Q: What does Boltzmann equation in PET-OMat, on a structure that the potential relaxed and DFT didn't give for MnVF4 [Pnma] (temperature: 300)?
A: The average κL at 300 K (MLIP, BTE) is 6.38 W/(m·K), the lattice thermal conductivity (LTC) along the highest-LTC direction, MLFF-based BTE, 300 K is 11.48 W/(m·K), the κL along the lowest-κ direction at 300 K (MLIP, BTE) is 3.79 W/(m·K), the lattice thermal conductivity anisotropy ratio κ_max/κ_min at 300 K (BTE, machine-learned potential) is 3.03, the average isotopically pure lattice thermal conductivity at 300 K (BTE, machine-learning potential) is 6.38 W/(m·K) and the mean relative phonon linewidth at 300 K (BTE, machine-learning potential) is 2.00 %.

Q: What does Boltzmann equation in PET-MAD, on a structure that the potential relaxed and DFT didn't give for monoclinic ordered Ga0.2Al0.8P [No. 8] (temperature: 300, grain: 20)?
A: The average κL at 300 K (MLIP, BTE) is 41.71 W/(m·K), the lattice thermal conductivity (LTC) along the highest-LTC direction, MLFF-based BTE, 300 K is 52.30 W/(m·K), the κL along the lowest-κ direction at 300 K (MLIP, BTE) is 34.51 W/(m·K), the lattice thermal conductivity anisotropy ratio κ_max/κ_min at 300 K (BTE, machine-learned potential) is 1.52, the average isotopically pure lattice thermal conductivity at 300 K (BTE, machine-learning potential) is 42.38 W/(m·K) and the mean relative phonon linewidth at 300 K (BTE, machine-learning potential) is 0.35 %.